{"formula": "WC-type MoC", "xc": "PBE", "unit cell volume [Å³]": 20.74, "number of formula units Z": 1, "volume per atom [Å³]": 10.37}
{"formula": "Ta2Ru3Pt3", "sg": "Pmmm, No. 47", "xc": "r2SCAN", "unit cell volume (Z = 1) [Å³]": 119.3}
{"formula": "HfTi2Pt4Sb4", "sg": "Ama2, No. 40", "xc": "r2SCAN", "unit cell volume [Å³]": 961.1, "number of atoms in the cell": 44}
{"formula": "Ta3WN4", "sg": "C2, No. 5", "xc": "r2SCAN", "unit cell volume [Å³]": 170.0, "number of atoms in the cell": 16, "volume per atom [Å³]": 10.62}
{"formula": "Mg3S2Se", "sg": "P-4m2, No. 115", "xc": "PET-OMat-S+D3(BJ) (machine-learned potential)", "unit cell volume [Å³]": 280.8, "number of formula units Z": 2}
{"formula": "LiSbCr4O8", "sg": "Imm2, No. 44", "xc": "SevenNet-0 (machine-learned potential)", "remark": "doubtful", "unit cell volume (28 atoms) [Å³]": 324.2, "volume per atom [Å³]": 11.58}
{"formula": "CsBaAu3", "sg": "Pmma, No. 51", "xc": "r2SCAN", "unit cell volume [Å³]": 648.8, "number of formula units Z": 4}
{"formula": "Rb2GeBr6", "sg": "Fm-3m, No. 225", "xc": "HSEsol", "unit cell volume (Z = 4) [Å³]": 1140, "volume per atom [Å³]": 31.68}
{"formula": "LaBi2AlO6", "sg": "R3, No. 146", "xc": "PET-OMat-S (machine-learned potential)", "unit cell volume (hexagonal axes, Z = 3) [Å³]": 442.8}
{"formula": "BaCdIn3", "sg": "I4mm, No. 107", "xc": "r2SCAN", "unit cell volume (10 atoms) [Å³]": 294.8, "volume per atom [Å³]": 29.48}
{"formula": "La3Tl", "sg": "Pm-3m, No. 221", "xc": "r2SCAN", "unit cell volume [Å³]": 130.9, "number of atoms in the cell": 4}
{"formula": "LaC8", "sg": "P6/mmm", "xc": "r2SCAN", "unit cell volume (9 atoms) [Å³]": 101.6}
{"formula": "TlLaBr", "sg": "P-3m1", "xc": "r²SCAN+rVV10", "unit cell volume [Å³]": 198.4, "number of formula units Z": 2}
{"formula": "Mg2Zn2PBr5", "sg": "P21/m, No. 11", "xc": "r2SCAN", "unit cell volume [Å³]": 502.2, "number of atoms in the cell": 20}
{"formula": "Ni3Zn3Ga2", "sg": "Pmmm, No. 47", "xc": "PBEsol", "unit cell volume (Z = 1) [Å³]": 98.10}
{"formula": "NiAgCu2", "sg": "P4mm, No. 99", "xc": "EAM (force field)", "unit cell volume [Å³]": 53.36, "number of formula units Z": 1}
{"formula": "BaZn2Ge2", "sg": "I4/mmm, No. 139", "xc": "r2SCAN", "unit cell volume (10 atoms) [Å³]": 216.0}
{"formula": "infinite-layer LaNiO2", "xc": "r2SCAN", "unit cell volume (4 atoms) [Å³]": 52.52, "volume per atom [Å³]": 13.13}
{"formula": "ZrTi3Sb2P2", "sg": "P3m1, No. 156", "xc": "optB86b-vdW", "unit cell volume (8 atoms) [Å³]": 149.3}
{"formula": "ScAgCuIn", "sg": "F-43m, No. 216", "xc": "LDA", "unit cell volume [Å³]": 265.5, "number of atoms in the cell": 16}
{"formula": "Al4BSb5", "sg": "Imm2", "xc": "BLYP", "unit cell volume (20 atoms) [Å³]": 591.0, "volume per atom [Å³]": 29.55}
{"formula": "Sb2S3", "sg": "R-3m, No. 166", "xc": "PBE+D3", "unit cell volume (hexagonal axes, Z = 3) [Å³]": 368.9}
{"formula": "MgVSbO6", "sg": "Cm, No. 8", "xc": "PBEsol", "unit cell volume (Z = 2) [Å³]": 210.1}
{"formula": "Mo3P2", "sg": "P4/mbm, No. 127", "xc": "PET-OMat-S (machine-learned potential)", "unit cell volume (10 atoms) [Å³]": 141.4, "volume per atom [Å³]": 14.14}
{"formula": "Ti3TaN4", "sg": "Pm-3m, No. 221", "xc": "r2SCAN", "unit cell volume [Å³]": 78.40, "number of formula units Z": 1, "volume per atom [Å³]": 9.800}
{"formula": "NiAg2Cu4", "sg": "I4mm, No. 107", "xc": "r2SCAN", "unit cell volume [Å³]": 181.3, "number of formula units Z": 2}
{"formula": "CoAl4As4Se", "sg": "R3m, No. 160", "xc": "HSE06", "unit cell volume (hexagonal axes, 30 atoms) [Å³]": 687.3, "volume per atom [Å³]": 22.91}
{"formula": "Hg2Al3", "sg": "P-3m1", "xc": "rMS-RPBEl", "unit cell volume [Å³]": 104.9, "number of formula units Z": 1}
{"formula": "La2Pd4As3Sb", "sg": "P-4m2", "xc": "PET-OMat-S (machine-learned potential)", "unit cell volume (10 atoms) [Å³]": 207.8, "volume per atom [Å³]": 20.78}
{"formula": "Fe9Se8", "sg": "Fm-3m, No. 225", "xc": "SevenNet-l3i5 (machine-learned potential)", "unit cell volume (68 atoms) [Å³]": 1248, "volume per atom [Å³]": 18.35}
{"formula": "Ba2CuPd5O8", "sg": "P-4m2, No. 115", "xc": "r2SCAN", "unit cell volume (Z = 1) [Å³]": 211.2}
{"formula": "Ti8C3N", "sg": "C222", "xc": "MACE-MPA-0 (machine-learned potential)", "unit cell volume [Å³]": 316.9, "number of formula units Z": 2}